Calculated properties

Formula, Space group, Functional, Unit cell volume (Z = 2) [Å³]
Ba₂Si₅N₈, "Pmn2₁, orthorhombic", r²SCAN, 378.0